DFT results

We ran r2SCAN on tetragonal CsTl₂ZnF₅ (I4/mcm) and found that its energy above hull is 43 meV/atom, its cohesive energy is 3.54 eV/atom, its density is 6.61 g/cm³ and its formation energy with spin-orbit coupling is -2.305 eV/atom. We ran r²SCAN+rVV10 on monoclinic Ba₂Ag₂NpS₅ (C2/m) and found that its energy above hull is 0.0 meV/atom, its cohesive energy is 4.76 eV/atom, its density is 5.88 g/cm³ and its formation energy with spin-orbit coupling is -1.629 eV/atom. When Tl4PuO5 (I4/m) is calculated with r²SCAN+U, the energy above hull is 91 meV/atom and the density is 9.85 g/cm³. We ran r²SCAN+rVV10 on monoclinic MnSbSe₂Cl (C2/m) and found that its energy above hull is 10 meV/atom, its cohesive energy is 3.42 eV/atom, its density is 4.99 g/cm³ and its formation energy with spin-orbit coupling is -0.817 eV/atom. We ran r2SCAN on orthorhombic Sc₂NpPuO₈ (Cmmm) and found that its energy above hull is 68 meV/atom, its cohesive energy is 6.65 eV/atom and its density is 7.27 g/cm³. When Li3Y2US6 (C2/m) is calculated with r2SCAN, the energy above hull is 25 meV/atom, the cohesive energy is 5.00 eV/atom, the density is 4.17 g/cm³ and the formation energy with spin-orbit coupling is -1.976 eV/atom. We ran r²SCAN+U on monoclinic K₅UO₅ (C2/m) and found that its energy above hull is 26 meV/atom and its density is 4.05 g/cm³. When trigonal TlAlGeO₄ (P31c) is calculated with r2SCAN, the energy above hull is 5 meV/atom, the cohesive energy is 5.14 eV/atom, the density is 5.50 g/cm³ and the formation energy with spin-orbit coupling is -2.125 eV/atom. We ran r2SCAN on trigonal Cs₂SnF₆ (P3̄m1) and found that its energy above hull is 0.0 meV/atom, its cohesive energy is 4.12 eV/atom, its density is 4.78 g/cm³ and its formation energy with spin-orbit coupling is -3.013 eV/atom. When NaLi2BO3 (P21/c) is calculated with r2SCAN, the energy above hull is 0.0 meV/atom, the cohesive energy is 5.05 eV/atom and the density is 2.36 g/cm³. When it is measured, the density is 2.32 g/cm³ (single crystal, calculated from the measured cell, X-ray diffraction). When monoclinic Tl₃Bi₂I₉ (P2₁/c) is calculated with r²SCAN+rVV10, the energy above hull is 2 meV/atom, the cohesive energy is 2.41 eV/atom, the density is 6.27 g/cm³ and the formation energy with spin-orbit coupling is -0.528 eV/atom. When cubic Sr₂NiRhO₆ (Fm3̄m) is calculated with r²SCAN+U, the energy above hull is 6 meV/atom and the density is 5.98 g/cm³. We ran r²SCAN+rVV10 on triclinic C₁₅H₁₃BrCl₂N₂O₃ (P1̄) and found that its energy above hull is 258 meV/atom, its cohesive energy is 4.92 eV/atom and its density is 1.85 g/cm³. We ran r²SCAN+rVV10 on triclinic SbOF₃ (P1̄) and found that its energy above hull is 33 meV/atom, its cohesive energy is 3.81 eV/atom, its density is 4.23 g/cm³ and its formation energy with spin-orbit coupling is -2.138 eV/atom. We ran r2SCAN on rhombohedral LiNbF₆ (R3̄) and found that its energy above hull is 0.0 meV/atom, its cohesive energy is 5.04 eV/atom and its density is 3.34 g/cm³. We ran r²SCAN+rVV10 on Sr3SnS4 (I4/mmm) and found that its energy above hull is 32 meV/atom, its cohesive energy is 4.67 eV/atom, its density is 3.99 g/cm³ and its formation energy with spin-orbit coupling is -1.966 eV/atom. We ran r2SCAN on orthorhombic La₆N₃S₄Cl (Pnma) and found that its energy above hull is 62 meV/atom, its cohesive energy is 5.86 eV/atom and its density is 5.17 g/cm³. We ran r2SCAN on orthorhombic Sr₃(Se₂O₅)(SeO₃)Cl₂ (Pnma) and found that its energy above hull is 0.0 meV/atom, its cohesive energy is 4.39 eV/atom and its density is 4.14 g/cm³. We ran r2SCAN on monoclinic Y₂Ag₅F₁₂ (C2/m) and found that its energy above hull is 125 meV/atom, its cohesive energy is 4.21 eV/atom and its density is 5.25 g/cm³. We ran r2SCAN on monoclinic Rb₂Cd₂O₃ (P2₁/c) and found that its energy above hull is 0.0 meV/atom, its cohesive energy is 2.99 eV/atom and its density is 5.42 g/cm³. We ran r2SCAN on trigonal CsRbPdF₆ (P3m1) and found that its energy above hull is 8 meV/atom, its cohesive energy is 3.54 eV/atom and its density is 4.63 g/cm³. We ran r²SCAN+rVV10 on triclinic C₆H₄FeN₃O₄S (P1̄) and found that its energy above hull is 565 meV/atom, its cohesive energy is 4.81 eV/atom and its density is 2.01 g/cm³. We ran r²SCAN+rVV10 on KSnP (P63mc) and found that its energy above hull is 0.0 meV/atom, its cohesive energy is 3.11 eV/atom, its density is 3.60 g/cm³ and its formation energy with spin-orbit coupling is -0.464 eV/atom. We ran r²SCAN+rVV10 on orthorhombic BaEr₂Se₄ (Pnma) (remark: 4f levels left out) and found that its energy above hull is 0.0 meV/atom and its density is 6.68 g/cm³. In experiments on it, the density is 6.58 g/cm³ (CaFe2O4 type, X-ray). We ran r²SCAN+rVV10 on trigonal CsTlCdCl₆ (P312) and found that its energy above hull is 34 meV/atom, its cohesive energy is 2.81 eV/atom, its density is 3.61 g/cm³ and its formation energy with spin-orbit coupling is -1.424 eV/atom. When tetragonal Rb₄NpO₅ (I4) is calculated with r²SCAN+U, the energy above hull is 8 meV/atom and the density is 5.29 g/cm³. When hexagonal Al₃BC₃ (P6₃/mmc) is calculated with r2SCAN, the energy above hull is 6 meV/atom, the cohesive energy is 5.90 eV/atom and the density is 2.67 g/cm³. Experiment gives Al3BC3 (phase not stated) a density of 2.58 g/cm³ (ceramic). We ran r²SCAN+rVV10 on monoclinic Rb₂BaMgBr₆ (P2₁/c) and found that its energy above hull is 50 meV/atom, its cohesive energy is 3.50 eV/atom and its density is 3.82 g/cm³. When tetragonal RbH₂PO₄ is calculated with r2SCAN, the energy above hull is 10 meV/atom, the cohesive energy is 4.47 eV/atom and the density is 2.91 g/cm³. Experiment gives it a density of 2.805 g/cm³ (single crystal). We ran r²SCAN+rVV10 on monoclinic C₈H₆Br₂Cl₂CuN₄ (P2₁/c) and found that its energy above hull is 286 meV/atom, its cohesive energy is 4.61 eV/atom and its density is 2.48 g/cm³. We ran r²SCAN+U+rVV10 on orthorhombic Tl₂VBr₂Cl₄ (Immm) and found that its energy above hull is 27 meV/atom, its density is 5.31 g/cm³ and its formation energy with spin-orbit coupling is -1.113 eV/atom. We ran r²SCAN+U on La3VO5(OH)3 (P21/m) and found that its energy above hull is 0.0 meV/atom and its density is 5.27 g/cm³.